{"formula": "Mg₅CuAu₄", "sg": "P4/mmm", "xc": "r²SCAN", "reflectivity (450 nm) [%]": 87, "reflectivity (550 nm) [%]": 87, "reflectivity (633 nm) [%]": 86, "reflectivity (650 nm) [%]": 86}
{"formula": "Ag₂Ga₄Al₃", "sg": "C2/m", "xc": "r²SCAN", "reflectivity (450 nm) [%]": 76, "reflectivity (550 nm) [%]": 76, "reflectivity (633 nm) [%]": 77, "reflectivity (650 nm) [%]": 77}